DFT results

## SrP3 [C2/m]
r2SCANh results
calculated lowest direct bandgap: 1.602 eV

## Bi2As2STe5 [R3m], lattice parameters set to Bi2Sb2STe5 values
HSE06 results
calculated lowest direct bandgap: 0.770 eV

## Sr2SeTe [P4/nmm]
r2SCAN results
calculated lowest direct bandgap: 2.362 eV

## ZnCN2 [R-3m]
HSE06 results
calculated lowest direct bandgap: 4.749 eV

## GaTaO4 [P1]
MS2 results
calculated lowest direct bandgap: 3.185 eV

## ScInY2N4 [C2/m]
HSE06 results
calculated lowest direct bandgap: 2.421 eV

## Mg3Hg2ZnSe6 [P3m1]
HSE06 results
calculated lowest direct bandgap: 1.038 eV

## trirutile Li2TiF6, under an applied pressure of 9 GPa
HSE06 results
calculated lowest direct bandgap: 6.808 eV